SrAs2O6 (P63/mcm) by r2SCAN+rVV10 => shear modulus of elasticity 64 GPa, Young's modulus of elasticity 165 GPa
Ta₈Mn (I4/mmm) by DFT (r2SCAN) => shear modulus of elasticity 58 GPa
Mg8IrPt2 (C2/m) by DFT (r2SCAN) => shear modulus of elasticity 25.5 GPa, Young's modulus of elasticity 67.6 GPa, Poisson ratio (ν) 0.32, density 6.50 g cm⁻³, hydrostatic bulk modulus 55.6 GPa, universal anisotropy index A^U 3.6
MgZnSe2 (Cm) by r2SCAN+rVV10 => shear modulus of elasticity 21.9 GPa, Young's modulus of elasticity 58.4 GPa, Poisson ratio (ν) 0.33, density 4.25 g cm⁻³, hydrostatic bulk modulus 58.5 GPa, universal anisotropy index A^U 0.99